Simulation summary

According to r²SCAN, static, by perturbation theory, Zn2Ga10SiAs2Te13 (P1) has a powder d_eff in the static limit of 54.54 pm/V and a largest static nonlinear optical coefficient d for parallel polarisations of 88.19 pm/V.